r2SCAN+rVV10 shifted to the HSE06 gap gives Rb₂YInCl₆ (P2₁/c, monoclinic) a direct absorption onset at α = 1 μm⁻¹ of 4.41 eV, a computed blueshift of the absorption onset from the bandgap of 0.09 eV, a direct absorption onset at α = 10 μm⁻¹ of 4.55 eV, an optical absorption coefficient for vertical transitions at a wavelength of 589 nm of 0.00 per μm and an ideal solar cell efficiency for a 0.5 μm thick absorber with direct absorption only of 0.0 %.

r2SCAN shifted to the HSE06 gap predicts that SrReO₄F (C2/m, monoclinic) has a direct absorption onset at α = 1 μm⁻¹ of 5.59 eV, a computed blueshift of the absorption onset from the bandgap of 0.20 eV, a direct absorption onset at α = 10 μm⁻¹ of 5.94 eV, an optical absorption coefficient for vertical transitions at a wavelength of 589 nm of 0.00 per μm and an ideal solar cell efficiency for a 0.5 μm thick absorber with direct absorption only of 0.0 %.

r2SCAN+rVV10 shifted to the HSE06 gap predicts that Na₅AtBr₄ (C2/m, monoclinic) has a direct absorption onset at α = 1 μm⁻¹ of 4.44 eV, a computed blueshift of the absorption onset from the bandgap of 0.60 eV, a direct absorption onset at α = 10 μm⁻¹ of 5.68 eV, an optical absorption coefficient for vertical transitions at a wavelength of 589 nm of 0.00 per μm and an ideal solar cell efficiency for a 0.5 μm thick absorber with direct absorption only of 0.0 %.

r2SCAN+U+rVV10 shifted to the HSE06 gap predicts that K2Tl2CrCl6 (C2/m) has a direct absorption onset at α = 1 μm⁻¹ of 4.06 eV, a computed blueshift of the absorption onset from the bandgap of 0.92 eV, a direct absorption onset at α = 10 μm⁻¹ of 5.27 eV, an optical absorption coefficient for vertical transitions at a wavelength of 589 nm of 0.00 per μm and an ideal solar cell efficiency for a 0.5 μm thick absorber with direct absorption only of 0.5 %.

r2SCAN+rVV10 shifted to the HSE06 gap gives CsYZnCl₆ (P312, trigonal) a direct absorption onset at α = 1 μm⁻¹ of 5.99 eV, a computed blueshift of the absorption onset from the bandgap of 0.13 eV, a direct absorption onset at α = 10 μm⁻¹ of 6.31 eV, an optical absorption coefficient for vertical transitions at a wavelength of 589 nm of 0.00 per μm and an ideal solar cell efficiency for a 0.5 μm thick absorber with direct absorption only of 0.0 %.

r2SCAN+rVV10 shifted to the HSE06 gap predicts that Ag2SnCl6 (R-3) has a direct absorption onset at α = 1 μm⁻¹ of 3.46 eV, a computed blueshift of the absorption onset from the bandgap of 0.23 eV, a direct absorption onset at α = 10 μm⁻¹ of 4.64 eV, an optical absorption coefficient for vertical transitions at a wavelength of 589 nm of 0.00 per μm and an ideal solar cell efficiency for a 0.5 μm thick absorber with direct absorption only of 1.4 %.

r2SCAN+rVV10 shifted to the HSE06 gap predicts that C₁₆H₂₀Cl₂CuN₄O₁₀ (P1̄, triclinic) has a direct absorption onset at α = 1 μm⁻¹ of 4.40 eV, a computed blueshift of the absorption onset from the bandgap of 0.47 eV, a direct absorption onset at α = 10 μm⁻¹ of 4.47 eV, an optical absorption coefficient for vertical transitions at a wavelength of 589 nm of 0.00 per μm and an ideal solar cell efficiency for a 0.5 μm thick absorber with direct absorption only of 0.0 %.

r2SCAN shifted to the HSE06 gap predicts that LiCe₃SiS₇ (P6₃, hexagonal) has a direct absorption onset at α = 1 μm⁻¹ of 2.93 eV, a computed blueshift of the absorption onset from the bandgap of 0.19 eV, a direct absorption onset at α = 10 μm⁻¹ of 4.50 eV, an optical absorption coefficient for vertical transitions at a wavelength of 589 nm of 0.00 per μm and an ideal solar cell efficiency for a 0.5 μm thick absorber with direct absorption only of 4.0 %.